{"formula": "tetragonal VRuAu2 intermetallic", "sg": "P4/mmm, no. 123", "xc": "PBEsol+DMFT", "γ_el [mJ/(mol K²)]": 31.112}
{"formula": "orthorhombic In3Bi intermetallic", "sg": "Immm, no. 71", "xc": "r2SCAN+rVV10", "energy above hull (E_hull) [meV per atom]": 71, "cohesive energy per atom [eV atom⁻¹]": 2.57, "Fermi-level density of states [per eV per atom]": 0.51, "unrenormalised electronic heat capacity coefficient [mJ/(mol K²)]": 4.76, "density ρ [g/cm³]": 8.33, "formation energy with SOC [eV atom⁻¹]": 0.047}
{"formula": "CrPd5P", "sg": "P4/mmm", "xc": "DFT-r2SCAN", "energy above hull (E_hull) [meV per atom]": 0.0, "cohesive energy per atom [eV atom⁻¹]": 4.29, "Fermi-level density of states [per eV per atom]": 0.50, "unrenormalised electronic heat capacity coefficient [mJ/(mol K²)]": 8.26, "density ρ [g/cm³]": 9.79}
{"formula": "MnGa", "sg": "R-3m", "xc": "DFT-r2SCAN", "S_vib at 50 K [J/(mol K)]": 6.2, "S_vib at 100 K [J/(mol K)]": 21.8, "S_vib at 200 K [J/(mol K)]": 48.6, "S_vib at 298 K [J/(mol K)]": 66.8, "S_vib at 600 K [J/(mol K)]": 100.8, "S_vib at 1000 K [J/(mol K)]": 126.0}
{"formula": "ScFe3Ge2", "sg": "P63/mmc", "xc": "DFT-r2SCAN", "energy above hull (E_hull) [meV per atom]": 42, "cohesive energy per atom [eV atom⁻¹]": 4.60, "Fermi-level density of states [per eV per atom]": 0.60, "unrenormalised electronic heat capacity coefficient [mJ/(mol K²)]": 8.40, "density ρ [g/cm³]": 6.71}
{"formula": "tetragonal tantalum niobium selenide (TaNbSe)", "sg": "P4/nmm, no. 129", "xc": "PBEsol+DMFT", "γ_el [mJ/(mol K²)]": 4.941}
{"formula": "rhombohedral C3 P2 V5", "sg": "R-3m, no. 166", "xc": "PBEsol+DMFT", "γ_el [mJ/(mol K²)]": 17.49}
{"formula": "tetragonal cesium potassium copper bromide (Cs2KCu2Br7)", "sg": "I4/mmm, no. 139", "xc": "r2SCAN+rVV10", "energy above hull (E_hull) [meV per atom]": 34, "cohesive energy per atom [eV atom⁻¹]": 2.99, "Fermi-level density of states [per eV per atom]": 0.21, "unrenormalised electronic heat capacity coefficient [mJ/(mol K²)]": 6.0, "density ρ [g/cm³]": 4.54}
{"formula": "CuPdZr2F11", "sg": "C2/m", "xc": "DFT-r2SCAN", "energy above hull (E_hull) [meV per atom]": 99, "cohesive energy per atom [eV atom⁻¹]": 5.04, "Fermi-level density of states [per eV per atom]": 0.44, "unrenormalised electronic heat capacity coefficient [mJ/(mol K²)]": 15.6, "density ρ [g/cm³]": 4.22}
{"formula": "rhombohedral bismuth nickel platinum oxide (Bi2NiPtO6)", "sg": "R3, no. 146", "xc": "r2SCAN+U", "isochoric molar heat capacity at 50 K [J/(mol K)]": 44, "isochoric molar heat capacity at 100 K [J/(mol K)]": 96, "isochoric molar heat capacity at 200 K [J/(mol K)]": 168, "isochoric molar heat capacity at 298 K [J/(mol K)]": 203, "isochoric molar heat capacity at 600 K [J/(mol K)]": 236, "isochoric molar heat capacity at 1000 K [J/(mol K)]": 244}
{"formula": "rhombohedral C1 Cr1 N1 Nb1", "sg": "R3m, no. 160", "case": "(11-20) slab, slab thickness = 6.1 Å", "xc": "PBEsol+DMFT", "γ_el [mJ/(mol K²)]": 14.032}
{"formula": "orthorhombic cesium tetrathiotungstate (Cs2WS4)", "sg": "Pnma, no. 62", "xc": "r2SCAN+rVV10", "S_vib at 50 K [J/(mol K)]": 63.0, "S_vib at 100 K [J/(mol K)]": 133.0, "S_vib at 200 K [J/(mol K)]": 225.4, "S_vib at 298 K [J/(mol K)]": 287.0, "S_vib at 600 K [J/(mol K)]": 403.2, "S_vib at 1000 K [J/(mol K)]": 491.4}
{"formula": "C15 TaV2", "sg": "Fd-3m", "xc": "PBEsol+DMFT", "γ_el [mJ/(mol K²)]": 17.697}
{"formula": "rhombohedral hafnium zirconium vanadium selenide (HfZrVSe6)", "sg": "R3, no. 146", "xc": "PBEsol+DMFT", "γ_el [mJ/(mol K²)]": 50.913}
{"formula": "monoclinic Ca3 Li4 N6 Si2", "sg": "C2/m, no. 12", "xc": "r2SCAN, quasi-harmonic to first order, at constant pressure, with the electrons' part, if any", "constant-pressure heat capacity C_p at room temperature computed with the r2SCAN functional [J/(mol K)]": 267}
{"formula": "orthorhombic Ge1 S2 Sn1", "sg": "Pmc21, no. 26", "xc": "r2SCAN+rVV10", "S_vib at 50 K [J/(mol K)]": 21.6, "S_vib at 100 K [J/(mol K)]": 54.8, "S_vib at 200 K [J/(mol K)]": 108.0, "S_vib at 298 K [J/(mol K)]": 144.4, "S_vib at 600 K [J/(mol K)]": 211.6, "S_vib at 1000 K [J/(mol K)]": 262.4}